DFT results

SrCa5O6 (C2/m), at 600 K by r2SCAN meta-GGA => lattice thermal conductivity (a) 4.5 W/(m K), lattice thermal conductivity (b) 4.1 W/(m K), lattice thermal conductivity (c) 4.6 W/(m K)
brannerite-type MgV2O6 (No. 12), at 300 K by r2SCAN meta-GGA => lattice thermal conductivity (a) 4.5 W/(m K), lattice thermal conductivity (b) 7.0 W/(m K), lattice thermal conductivity (c) 4.5 W/(m K)
calcite-type MgCO3, at 300 K by r2SCAN meta-GGA => lattice thermal conductivity 18 W/(m K), isotopically pure lattice thermal conductivity 18 W/(m K), lattice thermal conductivity in 100 nm grains 14 W/(m K), lattice thermal diffusivity 6.7 mm²/s, isochoric heat capacity 2.66 MJ/(m³ K), heat capacity weighted anharmonic linewidth percent of frequency 0.95; vs expt.: thermal conductivity 5.83 W/(m K) (magnesite, polycrystal, 298 K, average over crystal orientations)
Y3MgAlS7 (No. 173), at 300 K by r2SCAN meta-GGA => lattice thermal conductivity (a) 1.6 W/(m K), lattice thermal conductivity (b) 1.6 W/(m K), lattice thermal conductivity (c) 2.7 W/(m K)
Ce3ZnAlS7 (No. 173), at 600 K by r2SCAN meta-GGA => lattice thermal conductivity (a) 0.83 W/(m K), lattice thermal conductivity (b) 0.83 W/(m K), lattice thermal conductivity (c) 1.1 W/(m K)
Ca3Ga2Sn2SiO12 (No. 142), at 600 K by r2SCAN meta-GGA => lattice thermal conductivity (a) 3.0 W/(m K), lattice thermal conductivity (b) 3.0 W/(m K), lattice thermal conductivity (c) 3.8 W/(m K)
AlIrBr6 (C2), at 600 K by r2SCAN+rVV10 => lattice thermal conductivity (a) 3.1 W/(m K), lattice thermal conductivity (b) 2.9 W/(m K), lattice thermal conductivity (c) 0.75 W/(m K)
Ga8SbAs7 (No. 216), at 600 K by r2SCAN meta-GGA => lattice thermal conductivity 13 W/(m K), isotopically pure lattice thermal conductivity 13 W/(m K), lattice thermal conductivity in 100 nm grains 6.6 W/(m K), lattice thermal diffusivity 7.3 mm²/s, isochoric heat capacity 1.73 MJ/(m³ K), heat capacity weighted anharmonic linewidth percent of frequency 1.2
K5AuO2I2 (No. 55), at 300 K by r2SCAN+rVV10 => lattice thermal conductivity 1.1 W/(m K), isotopically pure lattice thermal conductivity 1.1 W/(m K), lattice thermal conductivity in 100 nm grains 0.88 W/(m K), lattice thermal diffusivity 0.73 mm²/s, isochoric heat capacity 1.44 MJ/(m³ K), heat capacity weighted anharmonic linewidth percent of frequency 3.9
HfSnO4 (I-4m2), at 300 K by r2SCAN meta-GGA => lattice thermal conductivity 21 W/(m K), isotopically pure lattice thermal conductivity 21 W/(m K), lattice thermal conductivity in 100 nm grains 13 W/(m K), lattice thermal diffusivity 9.2 mm²/s, isochoric heat capacity 2.26 MJ/(m³ K), heat capacity weighted anharmonic linewidth percent of frequency 1.0
Al2GeO4F2 (No. 62), at 300 K by r2SCAN meta-GGA => lattice thermal conductivity (a) 22 W/(m K), lattice thermal conductivity (b) 21 W/(m K), lattice thermal conductivity (c) 22 W/(m K)
Ba4CaTe5 (No. 166), at 600 K by r2SCAN+rVV10 => lattice thermal conductivity 1.8 W/(m K), isotopically pure lattice thermal conductivity 1.8 W/(m K), lattice thermal conductivity in 100 nm grains 1.5 W/(m K), lattice thermal diffusivity 1.8 mm²/s, isochoric heat capacity 1.01 MJ/(m³ K), heat capacity weighted anharmonic linewidth percent of frequency 3.2
YGeF7 (No. 14), at 300 K by r2SCAN meta-GGA => lattice thermal conductivity (a) 3.2 W/(m K), lattice thermal conductivity (b) 3.1 W/(m K), lattice thermal conductivity (c) 3.2 W/(m K)
WMo3S8 (No. 187), at 600 K by r2SCAN+rVV10 => lattice thermal conductivity (a) 62 W/(m K), lattice thermal conductivity (b) 62 W/(m K), lattice thermal conductivity (c) 0.72 W/(m K)
Zn2AuGaTe4 (No. 121), at 300 K by r2SCAN+rVV10 => lattice thermal conductivity 1.6 W/(m K), isotopically pure lattice thermal conductivity 1.6 W/(m K), lattice thermal conductivity in 100 nm grains 1.0 W/(m K), lattice thermal diffusivity 1.2 mm²/s, isochoric heat capacity 1.39 MJ/(m³ K), heat capacity weighted anharmonic linewidth percent of frequency 3.3
InGaIrO6 (No. 163), at 300 K by r2SCAN meta-GGA => lattice thermal conductivity (a) 11 W/(m K), lattice thermal conductivity (b) 11 W/(m K), lattice thermal conductivity (c) 9.1 W/(m K)
MgAl2S4 (Pnma), at 300 K by r2SCAN meta-GGA => lattice thermal conductivity (a) 3.5 W/(m K), lattice thermal conductivity (b) 5.4 W/(m K), lattice thermal conductivity (c) 7.3 W/(m K)
Be2Sn2AsP3 (No. 5), at 600 K by r2SCAN meta-GGA => lattice thermal conductivity 12 W/(m K), isotopically pure lattice thermal conductivity 12 W/(m K), lattice thermal conductivity in 100 nm grains 5.1 W/(m K), lattice thermal diffusivity 6.2 mm²/s, isochoric heat capacity 1.93 MJ/(m³ K), heat capacity weighted anharmonic linewidth percent of frequency 0.96
α-MoO3 (No. 62), at 300 K by r2SCAN+rVV10 => lattice thermal conductivity (a) 2.3 W/(m K), lattice thermal conductivity (b) 12 W/(m K), lattice thermal conductivity (c) 9.8 W/(m K)
HfZrO4 (P-1), at 300 K by r2SCAN meta-GGA => lattice thermal conductivity (a) 9.9 W/(m K), lattice thermal conductivity (b) 11 W/(m K), lattice thermal conductivity (c) 8.9 W/(m K)
BaCrP2O7 (No. 2), at 300 K by r2SCAN+U => lattice thermal conductivity 2.1 W/(m K), isotopically pure lattice thermal conductivity 2.1 W/(m K), lattice thermal conductivity in 100 nm grains 1.8 W/(m K), lattice thermal diffusivity 1.0 mm²/s, isochoric heat capacity 2.10 MJ/(m³ K), heat capacity weighted anharmonic linewidth percent of frequency 2.5
MgZn2CrN4 (Pmn21), at 600 K by r2SCAN meta-GGA => lattice thermal conductivity (a) 12 W/(m K), lattice thermal conductivity (b) 10 W/(m K), lattice thermal conductivity (c) 11 W/(m K)
AgCo2F6 (No. 2), at 300 K by r2SCAN+U => lattice thermal conductivity (a) 2.4 W/(m K), lattice thermal conductivity (b) 3.6 W/(m K), lattice thermal conductivity (c) 3.9 W/(m K)
ZrSnSeS3 (Pmn21), at 300 K by r2SCAN+rVV10 => lattice thermal conductivity 2.9 W/(m K), isotopically pure lattice thermal conductivity 2.9 W/(m K), lattice thermal conductivity in 100 nm grains 2.0 W/(m K), lattice thermal diffusivity 1.8 mm²/s, isochoric heat capacity 1.59 MJ/(m³ K), heat capacity weighted anharmonic linewidth percent of frequency 5.7
Ba2SnSb2 (No. 36), at 300 K by r2SCAN+rVV10 => lattice thermal conductivity 1.1 W/(m K), isotopically pure lattice thermal conductivity 1.1 W/(m K), lattice thermal conductivity in 100 nm grains 0.86 W/(m K), lattice thermal diffusivity 1.1 mm²/s, isochoric heat capacity 1.07 MJ/(m³ K), heat capacity weighted anharmonic linewidth percent of frequency 2.1
Sn5Se7 (No. 12), at 300 K by r2SCAN+rVV10 => lattice thermal conductivity (a) 0.66 W/(m K), lattice thermal conductivity (b) 1.8 W/(m K), lattice thermal conductivity (c) 0.49 W/(m K)
CuPtWO6 (Pc), at 600 K by r2SCAN meta-GGA => lattice thermal conductivity (a) 3.9 W/(m K), lattice thermal conductivity (b) 3.6 W/(m K), lattice thermal conductivity (c) 4.7 W/(m K)
Sr3CaS4 (No. 123), at 600 K by r2SCAN+rVV10 => lattice thermal conductivity (a) 4.7 W/(m K), lattice thermal conductivity (b) 4.7 W/(m K), lattice thermal conductivity (c) 3.4 W/(m K)
HfTeSe (No. 12), at 300 K by r2SCAN+rVV10 => lattice thermal conductivity (a) 2.4 W/(m K), lattice thermal conductivity (b) 8.5 W/(m K), lattice thermal conductivity (c) 7.0 W/(m K)
Ba2Zn2Bi2O (P63/mmc), at 300 K by r2SCAN+rVV10 => lattice thermal conductivity (a) 2.8 W/(m K), lattice thermal conductivity (b) 2.8 W/(m K), lattice thermal conductivity (c) 2.3 W/(m K)
Ba3Ge6O9N4 (No. 143), at 300 K by r2SCAN meta-GGA => lattice thermal conductivity (a) 1.8 W/(m K), lattice thermal conductivity (b) 1.8 W/(m K), lattice thermal conductivity (c) 1.3 W/(m K)
WO3 (No. 14), at 300 K by r2SCAN meta-GGA => lattice thermal conductivity 8.5 W/(m K), isotopically pure lattice thermal conductivity 8.6 W/(m K), lattice thermal conductivity in 100 nm grains 7.0 W/(m K), lattice thermal diffusivity 3.8 mm²/s, isochoric heat capacity 2.27 MJ/(m³ K), heat capacity weighted anharmonic linewidth percent of frequency 1.7